| formula | symmetry | system | functional | remark | result |
|---|---|---|---|---|---|
| Sr2Pt4AuGe3 | P-4m2 | - | r²SCAN | - | EFG V_zz (Sr) 1.43 ×10²¹ V/m²; electric field gradient asymmetry η at the strontium nucleus 0.08; modulus of the strontium nuclear quadrupole coupling e²Qq/h 10.5 MHz; highest-frequency Sr NQR line 1.75 MHz |
| heidornite (Na2Ca3B5O8(SO4)2(OH)2Cl) | - | vacancy on the hydrogen sublattice | r²SCAN with HSE06 band edges | - | donor level (1+/0) above E_v 2.09 eV; donor ionization energy (1+/0) 5.41 eV; acceptor ionization energy (0/1-) 2.56 eV; acceptor level (0/1-) below E_c 4.95 eV |
| LaCeSe2S | Cmcm | - | r²SCAN+rVV10 | - | magnetic moment 0.2 μ_B/atom |
| hafnium zirconium oxide (HfZrO4) | Pmn2_1 | +3% axial strain along [100] at fixed cross-section | GGA-PBEsol | - | lowest zone-center optical phonon frequency (negative if imaginary) 78.32 cm-1; average ε_∞ 6.033; directionally averaged long-wavelength refractive index 2.456 |
| calcium magnesium arsenide (CaMg5As4) | P-3m1 | - | PBE0 | - | computed E_gap 2.3 eV |
| barium actinium sulfide (Ba2Ac2S5) | Cmce | - | r²SCAN+rVV10 | - | E_form -2.5 eV atom⁻¹ |
| Zr-Mo-Pd compound Zr9Mo4Pd | P6_3/mmc | - | r²SCAN | - | average QTAIM atomic volume of Zr 18.9 Å³; average QTAIM atomic volume of Mo 23.1 Å³; average QTAIM atomic volume of Pd 26.8 Å³ |
| amorphous Y2O3 | - | W on Y's site, mean over sites | HSE06 | this method failed its lab check; a learned potential made the glass | acceptor ionization energy (0/1-) 4.31 eV; acceptor level (0/1-) below E_c 0.85 eV; transition level (2+/0) above E_v 3.54 eV; transition level (2+/0) below E_c 1.61 eV; transition level (1+/1-) above E_v 4.01 eV; transition level (1+/1-) below E_c 1.14 eV |